First-principles data

crystal  symmetry  method  vibrational entropy S_vib at T = 50 K [J/(mol K)]  vibrational entropy S_vib at T = 100 K [J/(mol K)]  vibrational entropy S_vib at T = 200 K [J/(mol K)]  vibrational entropy S_vib at T = 298 K [J/(mol K)]  vibrational entropy S_vib at T = 600 K [J/(mol K)]  vibrational entropy S_vib at T = 1000 K [J/(mol K)]
Si5H8Cl4  I-4  r²SCAN+rVV10  46  119  233  323  529  707